Mo15S19 (P63/m), dilute Cr solute by DFT-r2SCAN (remark: it replaces Mo) => ΔH_sol at saturation 0.32 eV, solute relaxation volume 0.1 Å³ per solute atom, solute magnetic moment 2.2 μB
cubic Hf3Al3N (Fd-3m), Si in dilute solid solution by DFT-r2SCAN (remark: it replaces Al) => ΔH_sol at saturation 0.98 eV, solute relaxation volume -3.2 Å³ per solute atom
δ-dinickel silicide, P in dilute solid solution by DFT-r2SCAN (remark: it replaces Si) => ΔH_sol at saturation 0.42 eV, solute relaxation volume 0.2 Å³ per solute atom
WC-type niobium mononitride (P-6m2), dilute fluorine substituting for nitrogen by DFT-r2SCAN => ΔH_sol at saturation 3.28 eV, solute relaxation volume 3.1 Å³ per solute atom
tetragonal MgPd5P (P4/mmm), Mn in dilute solid solution by DFT-r2SCAN (remark: it replaces Mg) => ΔH_sol at saturation 0.02 eV, solute relaxation volume -1.0 Å³ per solute atom, solute magnetic moment 4.2 μB